CuPt-ordered InAlP2 (R3m) by PBEsol -> volume of the conventional unit cell (hexagonal axes, 12 atoms) 273.7 Å³
monoclinic B2S3 (No. 14) by MACE-MPA-0 (a learned potential that was trained on PBE), at its own relaxed structure and not DFT's -> unit cell volume (Z = 8) 990.4 Å³, volume per atom 24.76 Å³
NaFe(CN2)2 (Pnnm) by r2SCAN -> volume of the conventional unit cell 184.0 Å³, number of atoms in the cell 16, volume per atom 11.50 Å³
CrRuAs (P-62m) by r2SCAN -> unit-cell volume 132.7 Å³, number of atoms in the cell 9